Computed values

formula  symmetry  system  functional  surface energy [J/m2]
niobium(IV) oxide (NbO2)  P21/c, no. 14  (100)-oriented surface  r2SCAN+rVV10  1.27